Crystal  Space group  System  Functional  Remark  Result
luzonite Ga₀.₇₅Al₀.₂₅As  -  Tm at the Ga position, at the allowed chemical potentials that minimize its formation energy  r2SCAN with HSE06 band edges  -  E$_{form}$ at the VBM (q = +1) 2.71 eV; E$_{form}$ at the VBM (q = 0) 2.15 eV; E$_{form}$ at the VBM (q = -1) 4.45 eV
orthorhombic SbO(AsO$_{4}$)  P2$_{1}$2$_{1}$2$_{1}$  O$_{i}$, in the growth that favours it most  r2SCAN with HSE06 band edges  further charges may be stable  E$_{form}$ at the VBM (q = +2) -0.41 eV; E$_{form}$ at the VBM (q = +1) 1.79 eV; E$_{form}$ at the VBM (q = 0) 3.36 eV; E$_{form}$ at the VBM (q = -1) 6.73 eV; E$_{form}$ at the VBM (q = -2) 10.04 eV
rhombohedral CdGa$_{4}$P$_{4}$S  R3m  Va$_{Ga}$, site 3a at 0 0 0.59, in the growth that favours it most  r2SCAN with HSE06 band edges  further charges may be stable  E$_{form}$ at the VBM (q = +1) 2.86 eV; E$_{form}$ at the VBM (q = 0) 3.31 eV; E$_{form}$ at the VBM (q = -1) 3.91 eV; E$_{form}$ at the VBM (q = -2) 4.57 eV; E$_{form}$ at the VBM (q = -3) 5.90 eV
monoclinic magnesium tetraphosphide  P2$_{1}$/c  As$_{P}$, site 4e at 0.25 0.21 0.75, in the growth that favours it most  r2SCAN with HSE06 band edges  -  E$_{form}$ at the VBM (q = 0) 0.11 eV
grossite (calcium dialuminate)  -  Al$_{Ca}$, in the growth that favours it most  r2SCAN with HSE06 band edges  further charges may be stable  E$_{form}$ at the VBM (q = +1) -1.40 eV; E$_{form}$ at the VBM (q = -1) 9.21 eV
triclinic PZT 75/25  P1  Zr$_{Ti}$, in the growth that favours it most  r2SCAN with HSE06 band edges  -  E$_{form}$ at the VBM (q = 0) -0.07 eV
rhombohedral Sr$_{6}$CaZr(BO$_{3}$)$_{6}$  R-3  Va$_{O}$, site 18f at 0.01 0.26 0.19, in the growth that favours it most  r2SCAN with HSE06 band edges  -  E$_{form}$ at the VBM (q = +2) -5.49 eV; E$_{form}$ at the VBM (q = +1) -1.36 eV; E$_{form}$ at the VBM (q = 0) 2.22 eV; E$_{form}$ at the VBM (q = -1) 7.74 eV
orthorhombic Hg$_{2}$GeO$_{4}$  Fddd  F$_{O}$, in equilibrium with the phases into which the crystal would decompose  r2SCAN+rVV10 with HSE06 band edges  -  E$_{form}$ at the VBM (q = +1) -0.94 eV; E$_{form}$ at the VBM (q = 0) 1.31 eV
double perovskite Ba$_{2}$ScTaO$_{6}$  -  Nd$_{Sc}$, in the growth that favours it most  r2SCAN with HSE06 band edges  -  E$_{form}$ at the VBM (q = 0) 0.93 eV
β-silver metavanadate  Cm  Va$_{V}$, site 2a at 0.87 0 0.3, in equilibrium with the phases into which the crystal would decompose  r2SCAN with HSE06 band edges  further charges may be stable  E$_{form}$ at the VBM (q = +1) 4.94 eV; E$_{form}$ at the VBM (q = -1) 5.19 eV; E$_{form}$ at the VBM (q = -2) 7.31 eV; E$_{form}$ at the VBM (q = -3) 9.99 eV; E$_{form}$ at the VBM (q = -4) 12.03 eV; E$_{form}$ at the VBM (q = -5) 14.69 eV
Ag3BiCd2O6  C2/m  Cd on Bi's site, in equilibrium with the phases into which the crystal would decompose  r2SCAN with HSE06 band edges  further charges may be stable  E$_{form}$ at the VBM (q = 0) 3.61 eV
triclinic C$_{15}$H$_{10}$Cl$_{2}$O  P-1  F$_{O}$, in equilibrium with the phases into which the crystal would decompose  r2SCAN+rVV10 with HSE06 band edges  further charges may be stable  E$_{form}$ at the VBM (q = +1) -1.11 eV; E$_{form}$ at the VBM (q = 0) -0.05 eV; E$_{form}$ at the VBM (q = -1) 3.56 eV
trigonal Sm$_{2}$O$_{2}$(CN$_{2}$)  P-3m1  N$_{i}$, in the growth that favours it most  r2SCAN with HSE06 band edges  further charges may be stable  E$_{form}$ at the VBM (q = -3) 13.89 eV
BaCu2GeS4  P3121  La on Ba's site, in the growth that favours it most  r2SCAN with HSE06 band edges  -  E$_{form}$ at the VBM (q = +1) -0.72 eV; E$_{form}$ at the VBM (q = 0) 1.56 eV; E$_{form}$ at the VBM (q = -1) 3.27 eV
orthorhombic InGa$_{2}$N$_{3}$  Cmc2$_{1}$  Va$_{N}$, site 4a at 0 0.19 0.59, in equilibrium with the phases into which the crystal would decompose  r2SCAN with HSE06 band edges  -  E$_{form}$ at the VBM (q = +3) -0.20 eV; E$_{form}$ at the VBM (q = +2) 0.04 eV; E$_{form}$ at the VBM (q = +1) 0.30 eV; E$_{form}$ at the VBM (q = 0) 2.45 eV
tetragonal SrGaAlS$_{4}$  P4/nbm  La$_{Sr}$, in the growth that favours it most  r2SCAN with HSE06 band edges  further charges may be stable  E$_{form}$ at the VBM (q = +1) -2.13 eV; E$_{form}$ at the VBM (q = -1) 5.06 eV